With r²SCAN, we obtain for NbTaMgO6 (#18) (remark: signs depend on the cell's orientation) a piezoelectric strain coefficient (d14) of -0.5 pC/N, a piezoelectric strain coefficient (d25) of 0.1 pC/N and a piezoelectric strain coefficient (d36) of 0.3 pC/N.

Calculations on titanium niobium phosphate (#161) with r²SCAN (remark: signs depend on the cell's orientation) yield a piezoelectric strain coefficient (d15) of 0.5 pC/N, a piezoelectric strain coefficient (d22) of 0.3 pC/N, a piezoelectric strain coefficient (d31) of 0.3 pC/N and a piezoelectric strain coefficient (d33) of -2.3 pC/N.

Calculations on RhCoSrO6 (#1) with r2SCAN+U and HSE06 (remark: signs depend on the cell's orientation) yield a piezoelectric strain coefficient (d21) of -0.6 pC/N, a piezoelectric strain coefficient (d22) of 0.3 pC/N, a piezoelectric strain coefficient (d23) of -0.3 pC/N, a piezoelectric strain coefficient (d24) of 0.9 pC/N, a piezoelectric strain coefficient (d25) of 5.3 pC/N and a piezoelectric strain coefficient (d26) of 1.8 pC/N.

With r²SCAN, we obtain for CdCu2SiTeSe3 (#8) (remark: signs depend on the cell's orientation) a piezoelectric strain coefficient (d31) of -0.2 pC/N, a piezoelectric strain coefficient (d32) of -1.3 pC/N, a piezoelectric strain coefficient (d33) of 1.5 pC/N and a piezoelectric strain coefficient (d35) of -0.7 pC/N.

Calculations on Sr2CoGe2O7 (P-421m) with r2SCAN+U and HSE06 (remark: signs depend on the cell's orientation) yield a piezoelectric strain coefficient (d14) of 4.2 pC/N and a piezoelectric strain coefficient (d36) of -0.8 pC/N.

Calculations on SnBaS2 (#6) with r2SCAN+rVV10 and r2SCAN (remark: signs depend on the cell's orientation) yield a piezoelectric strain coefficient (d31) of -7.5 pC/N, a piezoelectric strain coefficient (d32) of 4.7 pC/N, a piezoelectric strain coefficient (d33) of -1.7 pC/N and a piezoelectric strain coefficient (d35) of -19.7 pC/N.

With r²SCAN, we obtain for Al9Si2O19B (#8) (remark: signs depend on the cell's orientation) a piezoelectric strain coefficient (d11) of -3.0 pC/N, a piezoelectric strain coefficient (d12) of 1.5 pC/N, a piezoelectric strain coefficient (d13) of -0.2 pC/N, a piezoelectric strain coefficient (d15) of -3.6 pC/N, a piezoelectric strain coefficient (d24) of -0.5 pC/N and a piezoelectric strain coefficient (d26) of -0.2 pC/N.

With r²SCAN, we obtain for Be2MgS3 (#9) (remark: signs depend on the cell's orientation) a piezoelectric strain coefficient (d11) of 0.6 pC/N, a piezoelectric strain coefficient (d12) of -1.3 pC/N, a piezoelectric strain coefficient (d13) of 0.6 pC/N, a piezoelectric strain coefficient (d15) of -0.6 pC/N, a piezoelectric strain coefficient (d24) of -1.2 pC/N and a piezoelectric strain coefficient (d26) of -1.8 pC/N.

With r2SCAN+rVV10 and r2SCAN, we obtain for ordered Mg0.5Zn0.5Se (#8) (remark: signs depend on the cell's orientation) a piezoelectric strain coefficient (d11) of 2.7 pC/N, a piezoelectric strain coefficient (d12) of -0.7 pC/N, a piezoelectric strain coefficient (d13) of -1.9 pC/N, a piezoelectric strain coefficient (d15) of 1.9 pC/N, a piezoelectric strain coefficient (d24) of -5.9 pC/N and a piezoelectric strain coefficient (d26) of -1.9 pC/N.

Calculations on N2H7VO5P (#4) with r2SCAN+U+rVV10 and HSE06 (remark: signs depend on the cell's orientation) yield a piezoelectric strain coefficient (d14) of -7.0 pC/N, a piezoelectric strain coefficient (d16) of 7.6 pC/N, a piezoelectric strain coefficient (d21) of 3.9 pC/N, a piezoelectric strain coefficient (d22) of 0.2 pC/N, a piezoelectric strain coefficient (d23) of -0.2 pC/N and a piezoelectric strain coefficient (d25) of -0.5 pC/N.

With r²SCAN, we obtain for Zn2MgSe3 (#9) (remark: signs depend on the cell's orientation) a piezoelectric strain coefficient (d31) of 0.8 pC/N, a piezoelectric strain coefficient (d32) of 0.8 pC/N, a piezoelectric strain coefficient (d33) of -1.6 pC/N and a piezoelectric strain coefficient (d35) of -0.2 pC/N.

Calculations on Ca3SiO5 (P63mc) with r²SCAN (remark: signs depend on the cell's orientation) yield a piezoelectric strain coefficient (d15) of 3.6 pC/N, a piezoelectric strain coefficient (d31) of 4.2 pC/N and a piezoelectric strain coefficient (d33) of -10.4 pC/N.